Calculations on barium nickelate (space group P63mc) (-1% biaxial strain in the (10-10) plane) with HSE06+BSE yield an excitation energy of the lowest-lying bright excitonic state of 2.672 eV.